AcRbSeTe (space group R3m) was studied in optB88-vdW, where its average volume per atom equals 39.5 Å³ per atom.

Within r²SCAN, CuK<sub>2</sub>CsO<sub>2</sub> (space group I4/mmm) is found to have an electron band mass of 0.89 m₀.

Within r2SCAN+rVV10 with HSE06 band edges, Ca<sub>2</sub>SiO<sub>4</sub> (100) on top of KI (110) is found to have a valence band offset E<sub>v</sub>(film) − E<sub>v</sub>(substrate) of -0.62 eV and a conduction band offset E<sub>c</sub>(film) − E<sub>c</sub>(substrate) of 0.60 eV.

Cu<sub>2</sub>GeSe<sub>3</sub> (010) with a HgCdTe<sub>2</sub> (100) [zincblende (110)] overlayer was studied in r2SCAN+rVV10, where its W<sub>sep</sub> equals 0.318 J/m^2, its shortest interatomic distance across the interface equals 2.64 Å and its interface dipole Δ equals -0.506 eV.

V<sub>2</sub>K<sub>2</sub>Rb<sub>2</sub>O<sub>7</sub> (space group C2/m) was studied in r²SCAN, where its energy separation between the two highest valence bands equals 0.03 eV.

Within r²SCAN, CrSiAsO (space group P4/nmm) is found to have a density of 3.97 g/cc.

PtRhFe<sub>2</sub> (space group Pmmm) was studied in r²SCAN, where its Fermi-level DOS projected onto Fe 3d orbitals (per eV per Fe atom) equals 0.60, its Fermi-level DOS projected onto Rh 4d orbitals (per eV per Rh atom) equals 0.39 and its Fermi-level DOS projected onto Pt 5d orbitals (per eV per Pt atom) equals 0.25.

Within HSE06, the point defect v<sub>Ag</sub><sup>0</sup> in AgYCa<sub>2</sub> (space group P4mm) (32-atom simulation cell) is found to have an average DOS within approximately ±0.4 eV of the Fermi level of 0.855 states/eV per atom.

Within r2SCAN + spin-orbit coupling, ZrCu<sub>2</sub>Sr<sub>2</sub>S<sub>5</sub> (space group C2/m) (remark: The undoped crystal's own electrons and holes change the coefficient by 10 μV/K or more up to 10¹⁸ per cm³ at 300 K, up to 10¹⁹ at 600 K and up to 10²⁰ at 900 K, and the second set's often at heavier doping and lower temperature too. Those values, of which some even have their sign reversed, hang on the gap, and on giving electrons and holes the same relaxation time. r2SCAN usually makes a gap too narrow. HSE06 gives these bands a gap of 0.91 eV) is found to have an intrinsic thermopower along the third most conductive direction at 300 K of 219 μV/K, an intrinsic thermopower along the third most conductive direction at 600 K of 164 μV/K and an intrinsic thermopower along the third most conductive direction at 900 K of 133 μV/K.

Within r²SCAN, Zn<sub>3</sub>Au<sub>2</sub>Rh (space group P4/mmm) is found to have a modulus of rigidity (G) of 40.5 GPa, a Young's modulus of 111 GPa, a negative ratio of transverse to axial strain of 0.38, a density of 12.9 g/cc, a B of 149 GPa and a universal anisotropy of 1.4.

Within r²SCAN, Eu3Cu2Se4 (space group P-3m1) (remark: the magnetic order is undecided) is found to have a highest magnetic moment on any atom of 6.86 Bohr magnetons, a net magnetization of 1.12 T, a magnitude of the spin polarisation P at the Fermi energy of 100 % and a lowest energy among non-FM spin configurations, referenced to FM of 0.0 meV per magnetic atom.

SrZrGe2O7 (space group C2) was studied in r²SCAN (remark: signs depend on the cell's orientation), where its e<sub>14</sub> equals 0.53 C/m², its e<sub>16</sub> equals 0.35 C/m², its e<sub>21</sub> equals -0.09 C/m², its e<sub>22</sub> equals -0.35 C/m², its e<sub>23</sub> equals -0.37 C/m² and its e<sub>25</sub> equals 0.08 C/m².

Within r²SCAN, a dilute Cu solute in cubic perovskite SrNbO3 (space group Pm-3m) (remark: it replaces Nb) is found to have a dissolution energy at saturation of 2.53 eV and a relaxation volume ΔV<sub>rel</sub> of -0.9 Å³ per solute atom.

Within r²SCAN, RhLa<sub>3</sub>Si<sub>3</sub> (space group C2/m) is found to have a Fermi-level DOS projected onto La 5d orbitals (per eV per La atom) of 0.80, a Fermi-level DOS projected onto La 4f orbitals (per eV per La atom) of 0.082, a Fermi-level DOS projected onto Rh 4d orbitals (per eV per Rh atom) of 0.56 and a Fermi-level DOS projected onto Si 3p orbitals (per eV per Si atom) of 0.37.

Nb<sub>4</sub>CaO<sub>11</sub> (space group P6<sub>3</sub>22) was studied in r²SCAN, where its rms atomic displacement of calcium per Cartesian direction at 0 K equals 0.052 Å, its rms atomic displacement of niobium per Cartesian direction at 0 K equals 0.035 Å and its rms atomic displacement of oxygen per Cartesian direction at 0 K equals 0.058 Å.

Within r²SCAN, Pt8Zn2Sn (space group C2/m) is found to have a D(E<sub>F</sub>) with spin-orbit interaction of 0.55 per eV per atom.

Sc4Nb4SnGe3 (space group I4mm) was studied in r2SCAN+rVV10 (remark: doubtful: the cell and its end members may not have kept one structure), where its energy relative to the composition-weighted average of ScNbGe and ScNbSn in their P4/nmm forms equals 16.95 meV atom⁻¹.

Mg<sub>2</sub>BaS<sub>3</sub> (space group Immm) was studied in r²SCAN, where its modulus of rigidity (G) equals 33.1 GPa, its Young's modulus equals 83.5 GPa, its negative ratio of transverse to axial strain equals 0.26, its density equals 3.37 g/cc, its B equals 58.1 GPa and its universal anisotropy equals 0.23.

Within HSE06 + spin-orbit coupling, free holes in ordered Sn<sub>0.5</sub>Si<sub>0.5</sub>F<sub>3</sub> (space group Fm-3m) is found to have a S (900 K, doping 1e+18 cm⁻³) of 827 μV/K, a S (900 K, doping 1e+19 cm⁻³) of 628 μV/K, a S (900 K, doping 1e+20 cm⁻³) of 430 μV/K and a S (900 K, doping 1e+21 cm⁻³) of 228 μV/K.

SnV2O6 (space group P-31m) was studied in r²SCAN (remark: has imaginary modes; without LO-TO splitting), where its highest-frequency Γ mode without LO–TO splitting equals 739 cm^-1.

Within GGA-PBEsol, MgNaSb (space group P4/nmm) is found to have a lowest q = 0 optical phonon frequency ν<sub>opt</sub> (minus sign if imaginary) of 75.43 cm^-1, an average κ<sub>L</sub> at 300 K of 2.285 W/m·K, a lattice thermal conductivity perpendicular to the c axis at 300 K of 2.670 W/m·K, a c-axis component of the lattice thermal conductivity tensor at 300 K of 1.516 W/m·K and a directionally averaged lattice thermal conductivity at 300 K without isotope scattering of 2.348 W/m·K.

Within r²SCAN, RuSbAs (space group Pmn2<sub>1</sub>) is found to have an E<sub>f</sub> of -0.35 eV per atom.

TiCa<sub>2</sub>O<sub>4</sub> (space group Fddd) (temperature: 600 K) was studied in r²SCAN, where its 50% thermal conductivity accumulation frequency at 100 nm grain size equals 91 cm^-1 and its 90% thermal conductivity accumulation frequency at 100 nm grain size equals 292 cm^-1.

Within HSE06, C<sub>2</sub>H<sub>8</sub>NO<sub>3</sub>P (space group P2<sub>1</sub>2<sub>1</sub>2<sub>1</sub>) is found to have a calculated band gap of 7.50 eV.